Calculated properties

According to r²SCAN, BeCuSn2As4 (beryllium copper tin arsenide) (space group I-4, No. 82) has a calculated band gap of 0.00 eV.
At the HISS level, a free-standing 2D crystal of H3CdSI3 (space group P1, No. 1) (2 layers) shows a calculated band gap of 3.43 eV.